Ag2Te2Se (space group C2/m) by r²SCAN => cell volume V 262.8 Å³, number of formula units Z 2, volume per atom 26.28 Å³
Ca3MgO4 (space group Cmmm) by vdW-DF-cx => cell volume V 204.9 Å³, number of atoms in the cell 16
TaMoCSi (space group R3m) by GGA-PBEsol => cell volume V (hexagonal axes) 159.8 Å³, number of formula units Z 3
HgGaS2Cl (space group P2/m) by GGA-PBE => cell volume V 125.0 Å³, number of atoms in the cell 5, volume per atom 25.00 Å³